DFT-r2SCAN predicts that the Ho-Pd-Ga compound HoPdGa in Pnma has a volume-specific absorption cross-section σ_abs/V of a small sphere in H₂O (400–700 nm) of 24 μm²/μm³ and a volume-specific absorption cross-section σ_abs/V of a small sphere in H₂O (700–1350 nm) of 5.3 μm²/μm³.

DFT-r2SCAN predicts that the Mg-Ta-Ni compound MgTa₂Ni₉ in P4/mmm has a volume-specific absorption cross-section σ_abs/V of a small sphere in H₂O (400–700 nm) of 8.8 μm²/μm³ and a volume-specific absorption cross-section σ_abs/V of a small sphere in H₂O (700–1350 nm) of 2.1 μm²/μm³.

DFT-r2SCAN gives Sc6Ge2SbS3 in C2/m a volume-specific absorption cross-section σ_abs/V of a small sphere in H₂O (400–700 nm) of 17 μm²/μm³ and a volume-specific absorption cross-section σ_abs/V of a small sphere in H₂O (700–1350 nm) of 6.5 μm²/μm³.

DFT-r2SCAN predicts that La4AuAl in P21/m has a volume-specific absorption cross-section σ_abs/V of a small sphere in H₂O (400–700 nm) of 19 μm²/μm³ and a volume-specific absorption cross-section σ_abs/V of a small sphere in H₂O (700–1350 nm) of 4.1 μm²/μm³.

DFT-r2SCAN predicts that yttrium iron cobalt silicide (Y₂FeCo₃Si₄) in P-4m2 has a volume-specific absorption cross-section σ_abs/V of a small sphere in H₂O (400–700 nm) of 18 μm²/μm³ and a volume-specific absorption cross-section σ_abs/V of a small sphere in H₂O (700–1350 nm) of 7.4 μm²/μm³.

DFT-r2SCAN gives zirconium nickel phosphide (ZrNiP₂) in Pnma a volume-specific absorption cross-section σ_abs/V of a small sphere in H₂O (400–700 nm) of 13 μm²/μm³ and a volume-specific absorption cross-section σ_abs/V of a small sphere in H₂O (700–1350 nm) of 5.6 μm²/μm³.

DFT-r2SCAN gives the Zr-Ti-Pd compound Zr₂TiPd₃ in Cmmm a volume-specific absorption cross-section σ_abs/V of a small sphere in H₂O (400–700 nm) of 20 μm²/μm³ and a volume-specific absorption cross-section σ_abs/V of a small sphere in H₂O (700–1350 nm) of 5.0 μm²/μm³.

r²SCAN+rVV10 gives zirconium tantalum telluride (Zr₂TaTe₆) in C2/m a volume-specific absorption cross-section σ_abs/V of a small sphere in H₂O (400–700 nm) of 18 μm²/μm³ and a volume-specific absorption cross-section σ_abs/V of a small sphere in H₂O (700–1350 nm) of 7.1 μm²/μm³.

DFT-r2SCAN gives palladium germanide (Pd₈Ge) in I4/mmm a volume-specific absorption cross-section σ_abs/V of a small sphere in H₂O (400–700 nm) of 17 μm²/μm³ and a volume-specific absorption cross-section σ_abs/V of a small sphere in H₂O (700–1350 nm) of 3.5 μm²/μm³.

DFT-r2SCAN predicts that BaCa3Pd8 in P3m1 has a volume-specific absorption cross-section σ_abs/V of a small sphere in H₂O (400–700 nm) of 17 μm²/μm³ and a volume-specific absorption cross-section σ_abs/V of a small sphere in H₂O (700–1350 nm) of 5.1 μm²/μm³.

DFT-r2SCAN gives Pd4SnTe in Cmcm a volume-specific absorption cross-section σ_abs/V of a small sphere in H₂O (400–700 nm) of 20 μm²/μm³ and a volume-specific absorption cross-section σ_abs/V of a small sphere in H₂O (700–1350 nm) of 4.5 μm²/μm³.

DFT-r2SCAN gives tungsten silicide (W₂Si) in I4/mcm a volume-specific absorption cross-section σ_abs/V of a small sphere in H₂O (400–700 nm) of 13 μm²/μm³ and a volume-specific absorption cross-section σ_abs/V of a small sphere in H₂O (700–1350 nm) of 5.2 μm²/μm³.

DFT-r2SCAN predicts that magnesium gold aluminum germanide (MgAuAl₄Ge₂) in R-3m has a volume-specific absorption cross-section σ_abs/V of a small sphere in H₂O (400–700 nm) of 6.1 μm²/μm³ and a volume-specific absorption cross-section σ_abs/V of a small sphere in H₂O (700–1350 nm) of 6.2 μm²/μm³.

DFT-r2SCAN gives the Sr-Pd-Sn-Bi compound Sr₂Pd₃Sn₄Bi in P-4m2 a volume-specific absorption cross-section σ_abs/V of a small sphere in H₂O (400–700 nm) of 21 μm²/μm³ and a volume-specific absorption cross-section σ_abs/V of a small sphere in H₂O (700–1350 nm) of 5.6 μm²/μm³.

DFT-r2SCAN gives the Ti-Nb-Pd-Zn compound TiNbPdZn in P4mm a volume-specific absorption cross-section σ_abs/V of a small sphere in H₂O (400–700 nm) of 14 μm²/μm³ and a volume-specific absorption cross-section σ_abs/V of a small sphere in H₂O (700–1350 nm) of 3.7 μm²/μm³.

r²SCAN+rVV10 gives palladium fluoride (PdF₄) in Cmce a volume-specific absorption cross-section σ_abs/V of a small sphere in H₂O (400–700 nm) of 7.0 μm²/μm³ and a volume-specific absorption cross-section σ_abs/V of a small sphere in H₂O (700–1350 nm) of 8.4 μm²/μm³.